Simulation summary

CuInSn (C2/m, no. 12) by r²SCAN → ρλ along the worst axis 13.9 ×10⁻¹⁶ Ω m²
Y$_{3}$AgIn$_{2}$ (P$\bar{3}$m1, no. 164) by r²SCAN → ρλ along the worst axis 35.8 ×10⁻¹⁶ Ω m²
ZrTa2Sn (Cmcm) by r²SCAN → ρλ along the worst axis 36.3 ×10⁻¹⁶ Ω m²
Sc2CuB6 (Pbam) by r²SCAN → ρλ along the worst axis 39.5 ×10⁻¹⁶ Ω m²
Zr5Ru6Ga (Immm) by r²SCAN → ρλ along the worst axis 28.3 ×10⁻¹⁶ Ω m²
Ti2Cr4Si3C3 (C2/c) by r²SCAN → ρλ along the worst axis 31.4 ×10⁻¹⁶ Ω m²
CaIrSn (Pnma) by r²SCAN → ρλ along the worst axis 24.3 ×10⁻¹⁶ Ω m²
Zr$_{4}$Fe$_{3}$Ru (P4/mmm, no. 123) by r²SCAN → ρλ along the worst axis 44.3 ×10⁻¹⁶ Ω m²
Pd$_{3}$AgHg$_{2}$ (Cmmm, no. 65) by r²SCAN → ρλ along the worst axis 17.2 ×10⁻¹⁶ Ω m²
Hf$_{2}$RhSi$_{2}$ (P4/mbm, no. 127) by r²SCAN → ρλ along the worst axis 48.6 ×10⁻¹⁶ Ω m²
TaSe$_{5}$ (Cmcm, no. 63) by r²SCAN+rVV10 → ρλ along the worst axis 523 ×10⁻¹⁶ Ω m²
SrYIn4O8 (R3m) by r²SCAN → ρλ along the worst axis 57.1 ×10⁻¹⁶ Ω m²
rutile NbO$_{2}$ (P4$_{2}$/mnm, no. 136) by r²SCAN → ρλ along the worst axis 19.9 ×10⁻¹⁶ Ω m²
Mn$_{2}$RhPt (P4/mmm, no. 123) by r²SCAN → ρλ along the worst axis 15.3 ×10⁻¹⁶ Ω m²
YbBO$_{2}$(OH) (P2$_{1}$/c, no. 14) by r²SCAN → ρλ along the worst axis 523 ×10⁻¹⁶ Ω m²
YVMnGe$_{2}$ (I$\bar{4}$m2, no. 119) by r²SCAN → ρλ along the worst axis 24.1 ×10⁻¹⁶ Ω m², transport spin polarization P$_{t}$ -30 %
Sc$_{6}$As$_{2}$TeS$_{3}$ (C2/m, no. 12) by r²SCAN → ρλ along the worst axis 29.0 ×10⁻¹⁶ Ω m²
Nb$_{2}$VFe (P4/mmm, no. 123) by r²SCAN → ρλ along the worst axis 8.76 ×10⁻¹⁶ Ω m²
HfAg$_{2}$Zn$_{9}$ (R$\bar{3}$m, no. 166) by r²SCAN → ρλ along the worst axis 26.1 ×10⁻¹⁶ Ω m²
Rh$_{2}$NbGa (I4/mmm, no. 139) by r²SCAN → ρλ along the worst axis 35.5 ×10⁻¹⁶ Ω m²
TiPd$_{9}$Te$_{2}$ (P4/mmm, no. 123) by r²SCAN → ρλ along the worst axis 25.3 ×10⁻¹⁶ Ω m²
Cu$_{3}$Ni$_{2}$RhO$_{6}$ (C2/m, no. 12) by r²SCAN+U → ρλ along the worst axis 32.3 ×10⁻¹⁶ Ω m², transport spin polarization P$_{t}$ 100 %
Y$_{4}$SnSe$_{2}$S (Imma, no. 74) by r²SCAN+rVV10 → ρλ along the worst axis 29.4 ×10⁻¹⁶ Ω m²
HfMoP (P$\bar{6}$2m, no. 189) by r²SCAN → ρλ along the worst axis 40.6 ×10⁻¹⁶ Ω m²
Sc$_{3}$NiPt$_{2}$ (P4/mmm, no. 123) by r²SCAN → ρλ along the worst axis 8.36 ×10⁻¹⁶ Ω m²
ScPdPt (P6$_{3}$/mmc, no. 194) by r²SCAN → ρλ along the worst axis 14.3 ×10⁻¹⁶ Ω m²
Pd3Pt2Au3 (Immm) by r²SCAN → ρλ along the worst axis 9.35 ×10⁻¹⁶ Ω m²
Sr$_{2}$Pd$_{6}$Ge (P$\bar{3}$m1, no. 164) by r²SCAN → ρλ along the worst axis 26.3 ×10⁻¹⁶ Ω m²
La$_{3}$RuGa$_{2}$ (Pnma, no. 62) by r²SCAN → ρλ along the worst axis 34.7 ×10⁻¹⁶ Ω m²
ordered YGe$_{0.5}$Si$_{0.5}$ (Amm2, no. 38) by r²SCAN → ρλ along the worst axis 68.3 ×10⁻¹⁶ Ω m²
Li$_{2}$NiSi$_{3}$ (P6$_{3}$/mmc, no. 194) by r²SCAN → ρλ along the worst axis 34.2 ×10⁻¹⁶ Ω m²
Ca$_{3}$SbO$_{6}$ (C2/m, no. 12) by r²SCAN → ρλ along the worst axis 370 ×10⁻¹⁶ Ω m², transport spin polarization P$_{t}$ -100 %